crystal  symmetry  method  result
hexagonal ThRh3B  P-6m2, #187  r²SCAN  cell volume (Z = 1) 77.70 Å³; volume per atom 15.54 Å³
wurtzite GaN  P63mc, #186  LDA  cell volume (4 atoms) 44.66 Å³
monoclinic Pb2Sn2TeSe3  Cm, #8  r2SCAN+rVV10  cell volume (32 atoms) 937.0 Å³; volume per atom 29.28 Å³
rhombohedral Ge7Sb2Se10  R-3m, #166  rev-vdW-DF2  cell volume (hexagonal axes) 1436 Å³; number of formula units Z 3